Computed values

- LaAgZnGa2 [I-4m2]: DFT (r2SCAN) distance to the convex hull 16 meV atom⁻¹, cohesive energy 3.32 eV atom⁻¹, DOS at the Fermi level 0.35 per eV per atom, Sommerfeld constant without mass enhancement 4.15 mJ/(mol K²), ρ_calc 7.38 g/cc